DFT results

When MgNa3Cs3Br8 (R-3m) is calculated with r2SCAN+rVV10, the conduction-band effective mass is 0.43 m_0.

We ran HISS+SOC on a (100)-oriented perovskite SnCaO3 surface (8.5-Å-thick slab) and found that its conduction band minimum below the vacuum level is 3.91 eV.

When the Pt(001)/TiO2-terminated SrTiO3(001) interface is calculated with r2SCAN+rVV10, the metal–substrate distance is 2.10 Å.

When RbKTl2Br4 (P2/m) is calculated with r2SCAN+rVV10, the formation energy relative to the convex hull is 24 meV/atom, the E_coh is 2.99 eV atom⁻¹, the crystallographic density Dx is 4.80 g/cc and the formation energy per atom including spin-orbit coupling is -1.400 eV atom⁻¹.